Simulation summary

DFT (r2SCAN) gives tetragonal Fe$_2$GaIr$_2$Mn$_3$ [P$\bar{4}$m2, No. 115] a unit-cell volume of 107.3 Å³ and a number of formula units Z of 1.
r²SCAN+rVV10 gives Sr2ZnAs2 [Pmmn] a unit-cell volume of 267.3 Å³, a number of formula units Z of 2 and a volume per atom of 26.73 Å³.
rev-vdW-DF2 predicts that Al4Se3SCl4 [P3m1] has a unit-cell volume of 303.3 Å³, a number of formula units Z of 1 and a volume per atom of 25.28 Å³.
r²SCAN+rVV10 predicts that monoclinic Ag$_2$GeSbTe$_4$ [P2/m, No. 10] has a unit-cell volume of 210.5 Å³, a number of atoms in the cell of 8 and a volume per atom of 26.31 Å³.
DFT (PBEsol) predicts that C49 titanium disilicide [Cmcm, No. 63] has a unit-cell volume (Z = 4) of 166.8 Å³.
rev-vdW-DF2 predicts that SnPSe3 [C2/m] has a unit-cell volume (Z = 4) of 567.1 Å³.
DFT (r2SCAN) predicts that tetragonal Sb$_5$ScY$_4$ [I4/m, No. 87] has a unit-cell volume of 582.1 Å³ and a number of atoms in the cell of 20.
DFT (r2SCAN) predicts that tetragonal LaLuPd$_2$Si$_6$ [P4mm, No. 99] has a unit-cell volume (10 atoms) of 176.1 Å³.
hybrid DFT (HSE06) predicts that orthorhombic Hf$_2$N$_4$Zr [Cmcm, No. 63] has a unit-cell volume of 333.8 Å³, a number of atoms in the cell of 28 and a volume per atom of 11.92 Å³.
DFT (r2SCAN) predicts that TiTaCo [Fmmm] has a unit-cell volume of 359.0 Å³, a number of formula units Z of 8 and a volume per atom of 14.96 Å³.
rVV10 gives trigonal S$_3$Se$_7$SnW$_4$ [P3m1, No. 156] a unit-cell volume (Z = 1) of 324.5 Å³.
DFT (r2SCAN) gives C11b tungsten silicide a unit-cell volume of 80.40 Å³ and a number of atoms in the cell of 6.